{"formula": "tetragonal VTiLa2O6", "sg": "P4/mmm", "xc": "DFT (PBE)", "volume of the conventional unit cell [Å³]": 121.8, "number of formula units Z": 1}
{"formula": "tetragonal VMg3S4", "sg": "P4/mmm", "xc": "r²SCAN+rVV10", "volume of the conventional unit cell [Å³]": 136.8, "number of formula units Z": 1}
{"formula": "hexagonal Ru2RbO6", "sg": "P63/mcm", "xc": "r2SCAN meta-GGA", "volume of the conventional unit cell (18 atoms) [Å³]": 289.4, "volume per atom [Å³]": 16.08}
{"formula": "orthorhombic CoVTa", "sg": "Amm2", "xc": "r2SCAN meta-GGA", "volume of the conventional unit cell [Å³]": 328.8, "number of atoms in the cell": 24}
{"formula": "Aurivillius-phase BBN", "xc": "r²SCAN+rVV10", "volume of the conventional unit cell [Å³]": 378.3, "number of formula units Z": 2}
{"formula": "orthorhombic Pt2Ge3", "sg": "Pnma", "xc": "r2SCAN meta-GGA", "volume of the conventional unit cell (Z = 4) [Å³]": 352.0, "volume per atom [Å³]": 17.60}
{"formula": "tetragonal copper vanadium telluride", "sg": "I-4c2", "xc": "r2SCAN meta-GGA", "volume of the conventional unit cell (32 atoms) [Å³]": 830.1, "volume per atom [Å³]": 25.94}
{"formula": "monoclinic Al6WMoTi4", "sg": "C2/m", "xc": "EAM (force field)", "volume of the conventional unit cell [Å³]": 418.2, "number of atoms in the cell": 24, "volume per atom [Å³]": 17.42}
{"formula": "cubic ZrSc3N", "sg": "Pm-3m", "xc": "r2SCAN meta-GGA", "volume of the conventional unit cell [Å³]": 95.65, "number of atoms in the cell": 5}
{"formula": "triclinic Cu2SrSiS3Se", "sg": "P1", "xc": "HSE06 hybrid DFT", "volume of the conventional unit cell (Z = 1) [Å³]": 173.1, "volume per atom [Å³]": 21.64}
{"formula": "Sr4GeTeSe4", "sg": "I4/m", "xc": "r2SCAN meta-GGA", "volume of the conventional unit cell [Å³]": 612.6, "number of formula units Z": 2}
{"formula": "trigonal SnRh3Sc2", "sg": "P-3m1", "xc": "r2SCAN meta-GGA", "volume of the conventional unit cell (Z = 1) [Å³]": 98.58}
{"formula": "Li2CaZrF8", "sg": "I-4", "xc": "HSE06 hybrid DFT", "volume of the conventional unit cell (24 atoms) [Å³]": 277.0}
{"formula": "monoclinic Ni2STe", "sg": "Cm", "xc": "DFT (PBEsol)", "volume of the conventional unit cell [Å³]": 137.4, "number of atoms in the cell": 8, "volume per atom [Å³]": 17.18}
{"formula": "monoclinic La2Sr2Ge2O9", "sg": "P21/c", "xc": "r2SCAN meta-GGA", "volume of the conventional unit cell (Z = 4) [Å³]": 989.4, "volume per atom [Å³]": 16.49}
{"formula": "zinc monoxide", "xc": "DFT (PBEsol)", "volume of the conventional unit cell (Z = 2) [Å³]": 47.44}
{"formula": "Au2Si", "sg": "Fm-3m", "xc": "BLYP", "volume of the conventional unit cell (12 atoms) [Å³]": 241.4}
{"formula": "monoclinic WTa2Sc3C6", "sg": "C2/m", "xc": "r2SCAN meta-GGA", "volume of the conventional unit cell [Å³]": 275.5, "number of formula units Z": 2}
{"formula": "Cs2AgAuS2", "sg": "Pmma", "xc": "r²SCAN+rVV10", "volume of the conventional unit cell (12 atoms) [Å³]": 385.8}
{"formula": "tetragonal Ir3Os2Hf3Y2", "sg": "P4/mmm", "xc": "DFT (PBE)", "volume of the conventional unit cell (Z = 1) [Å³]": 185.7}
{"formula": "orthorhombic silver tetrathioarsenate", "sg": "Pmn21", "xc": "r2SCAN meta-GGA", "volume of the conventional unit cell [Å³]": 361.3, "number of atoms in the cell": 16, "volume per atom [Å³]": 22.58}
{"formula": "θ-tantalum(III) nitride", "sg": "P-6m2", "xc": "PET-MAD-S 1.6 (machine-learned potential)", "volume of the conventional unit cell (Z = 1) [Å³]": 21.47}
{"formula": "monoclinic LiCs3BS4", "sg": "C2/m", "xc": "DFT (PBE)", "volume of the conventional unit cell (36 atoms) [Å³]": 1274}
{"formula": "InTi2N MAX phase", "xc": "r2SCAN meta-GGA", "volume of the conventional unit cell (8 atoms) [Å³]": 114.4}
{"formula": "TaNb3B3C", "sg": "Cm", "xc": "HSE06 hybrid DFT", "volume of the conventional unit cell (16 atoms) [Å³]": 175.8}
{"formula": "Ru2Co2CuAl5", "sg": "P4/mmm", "xc": "MACE-MPA-0 (machine-learned potential)", "volume of the conventional unit cell (10 atoms) [Å³]": 127.8, "volume per atom [Å³]": 12.78}
{"formula": "tetragonal AlCu2Ir", "sg": "I4/mmm", "xc": "DFT (PBEsol)", "volume of the conventional unit cell [Å³]": 101.4, "number of formula units Z": 2, "volume per atom [Å³]": 12.67}
{"formula": "rhombohedral PtLa2Se", "sg": "R-3m", "xc": "DFT (PBEsol)", "volume of the conventional unit cell (hexagonal axes, Z = 3) [Å³]": 328.8, "volume per atom [Å³]": 27.40}
{"formula": "tetragonal GaPt6Hf", "sg": "P4/mmm", "xc": "SevenNet-l3i5 (machine-learned potential)", "volume of the conventional unit cell (8 atoms) [Å³]": 127.4, "volume per atom [Å³]": 15.93}
{"formula": "rhombohedral AlIn4P5", "sg": "R3m", "xc": "PET-MAD-S 1.6 (machine-learned potential)", "volume of the conventional unit cell (hexagonal axes) [Å³]": 739.1, "number of atoms in the cell": 30}
{"formula": "orthorhombic gadolinium sesquioxide", "sg": "Pnma", "xc": "r2SCAN meta-GGA", "volume of the conventional unit cell (Z = 4) [Å³]": 270.6, "volume per atom [Å³]": 13.53}
{"formula": "hexagonal zinc telluride", "sg": "P63mc", "xc": "PET-MAD-S 1.6+D3(BJ) (machine-learned potential)", "volume of the conventional unit cell (Z = 2) [Å³]": 111.9}